Nb3Te4 in P63/m by r2SCAN+rVV10 -> per-atom electron population of the occupied Nb(4d) states 4.4, centroid of the occupied Nb 4d PDOS (E$_{F}$ = 0) -2.35 eV, per-atom electron population of the occupied Te(5s) states 1.7, centroid of the occupied Te 5s PDOS (E$_{F}$ = 0) -11.81 eV, per-atom electron population of the occupied Te(5p) states 4.2, centroid of the occupied Te 5p PDOS (E$_{F}$ = 0) -3.54 eV
La$_{2}$NiPt in No. 38 by r²SCAN -> per-atom electron population of the occupied La(5d) states 2.2, centroid of the occupied La 5d PDOS (E$_{F}$ = 0) -2.30 eV, per-atom electron population of the occupied La(4f) states 0.2, centroid of the occupied La 4f PDOS (E$_{F}$ = 0) -2.02 eV, per-atom electron population of the occupied Ni(3d) states 8.9, centroid of the occupied Ni 3d PDOS (E$_{F}$ = 0) -1.60 eV
Nb6Mo3Mn in P21/m by r²SCAN -> per-atom electron population of the occupied Nb(4d) states 4.2, centroid of the occupied Nb 4d PDOS (E$_{F}$ = 0) -2.01 eV, per-atom electron population of the occupied Mo(4d) states 5.3, centroid of the occupied Mo 4d PDOS (E$_{F}$ = 0) -2.04 eV, per-atom electron population of the occupied Mn(3d) states 5.6, centroid of the occupied Mn 3d PDOS (E$_{F}$ = 0) -2.46 eV
CsTlPb in No. 8 by r²SCAN -> per-atom electron population of the occupied Pb(6s) states 1.7, centroid of the occupied Pb 6s PDOS (E$_{F}$ = 0) -8.15 eV, per-atom electron population of the occupied Pb(6p) states 2.6, centroid of the occupied Pb 6p PDOS (E$_{F}$ = 0) -1.85 eV
MgCdSe$_{2}$ in No. 160 by r2SCAN+rVV10 -> per-atom electron population of the occupied Cd(4d) states 10, centre of gravity of the occupied Cd 4d states with respect to the top of the valence band -7.63 eV, per-atom electron population of the occupied Se(4p) states 5.3, centre of gravity of the occupied Se 4p states with respect to the top of the valence band -1.84 eV
Tm$_{2}$Ru$_{3}$Ge$_{5}$ in No. 72 by r²SCAN -> per-atom electron population of the occupied Ge(4p) states 2.7, centroid of the occupied Ge 4p PDOS (E$_{F}$ = 0) -3.90 eV
SrPt$_{2}$GaSi in No. 129 by r²SCAN -> per-atom electron population of the occupied Pt(5d) states 9.1, centroid of the occupied Pt 5d PDOS (E$_{F}$ = 0) -3.88 eV, per-atom electron population of the occupied Ga(4s) states 1.3, centroid of the occupied Ga 4s PDOS (E$_{F}$ = 0) -6.52 eV, per-atom electron population of the occupied Ga(4p) states 2.2, centroid of the occupied Ga 4p PDOS (E$_{F}$ = 0) -3.36 eV
Sc$_{4}$W$_{2}$Al$_{3}$C$_{3}$ in No. 15 by r²SCAN -> per-atom electron population of the occupied Sc(3d) states 1.9, centroid of the occupied Sc 3d PDOS (E$_{F}$ = 0) -2.27 eV, per-atom electron population of the occupied W(5d) states 4.8, centroid of the occupied W 5d PDOS (E$_{F}$ = 0) -3.13 eV, per-atom electron population of the occupied Al(3p) states 2.3, centroid of the occupied Al 3p PDOS (E$_{F}$ = 0) -2.58 eV
HfTi$_{3}$Bi$_{2}$ in No. 12 by r²SCAN -> per-atom electron population of the occupied Bi(6p) states 3.7, centroid of the occupied Bi 6p PDOS (E$_{F}$ = 0) -3.31 eV
Cs$_{3}$HgSn$_{4}$ in No. 59 by r²SCAN -> per-atom electron population of the occupied Cs(5p) states 6.0, centroid of the occupied Cs 5p PDOS (E$_{F}$ = 0) -10.55 eV, per-atom electron population of the occupied Hg(5d) states 9.9, centroid of the occupied Hg 5d PDOS (E$_{F}$ = 0) -8.05 eV, per-atom electron population of the occupied Sn(5s) states 1.7, centroid of the occupied Sn 5s PDOS (E$_{F}$ = 0) -7.15 eV
Sc12Cu5Sn in Immm by r²SCAN -> per-atom electron population of the occupied Sn(5p) states 3.6, centroid of the occupied Sn 5p PDOS (E$_{F}$ = 0) -2.58 eV
AlB2-type GdB$_{2}$ by r²SCAN -> per-atom electron population of the occupied Gd(5d) states 2.1, centroid of the occupied Gd 5d PDOS (E$_{F}$ = 0) -2.84 eV, per-atom electron population of the occupied Gd(4f) states 7.0, centroid of the occupied Gd 4f PDOS (E$_{F}$ = 0) -4.14 eV, per-atom electron population of the occupied B(2p) states 2.4, centroid of the occupied B 2p PDOS (E$_{F}$ = 0) -2.90 eV
Ba$_{2}$RhRuO$_{6}$ in No. 12 by r²SCAN -> per-atom electron population of the occupied Ba(5p) states 5.9, centroid of the occupied Ba 5p PDOS (E$_{F}$ = 0) -11.33 eV, per-atom electron population of the occupied Rh(4d) states 7.2, centroid of the occupied Rh 4d PDOS (E$_{F}$ = 0) -3.07 eV, per-atom electron population of the occupied Ru(4d) states 5.7, centroid of the occupied Ru 4d PDOS (E$_{F}$ = 0) -4.64 eV
RbKAs$_{2}$P in No. 69 by r2SCAN+rVV10 -> per-atom electron population of the occupied Rb(4p) states 6.0, centre of gravity of the occupied Rb 4p states with respect to the top of the valence band -11.78 eV, per-atom electron population of the occupied K(3p) states 6.0, centre of gravity of the occupied K 3p states with respect to the top of the valence band -14.85 eV, per-atom electron population of the occupied As(4s) states 1.7, centre of gravity of the occupied As 4s states with respect to the top of the valence band -10.80 eV
CaMn$_{4}$S$_{8}$ in No. 166 by r²SCAN -> per-atom electron population of the occupied Mn(3d) states 5.2, centroid of the occupied Mn 3d PDOS (E$_{F}$ = 0) -3.68 eV, per-atom electron population of the occupied S(3p) states 4.7, centroid of the occupied S 3p PDOS (E$_{F}$ = 0) -3.38 eV
LaPdPtSb$_{2}$ in No. 129 by r²SCAN -> per-atom electron population of the occupied Pt(5d) states 9.0, centroid of the occupied Pt 5d PDOS (E$_{F}$ = 0) -4.10 eV, per-atom electron population of the occupied Sb(5s) states 1.6, centroid of the occupied Sb 5s PDOS (E$_{F}$ = 0) -10.01 eV, per-atom electron population of the occupied Sb(5p) states 3.4, centroid of the occupied Sb 5p PDOS (E$_{F}$ = 0) -3.86 eV